Crystal & Space group & System & Method & Result \\
\hline
PbMnTeO$_6$ & P312, trigonal & (0001)-oriented surface, on: cation & r²SCAN+U & adsorption energy of H2O on a metal or metalloid ion -0.69 eV \\
ZnFe$_7$Si$_4$O$_{16}$ & Cm, monoclinic & (001)-oriented surface & r²SCAN+U & adsorption energy of H2O on a metal or metalloid ion -1.04 eV; adsorption energy of NH3 on a metal or metalloid ion -1.26 eV; adsorption energy of H2O on a metal or metalloid ion less that of NH3 0.22 eV \\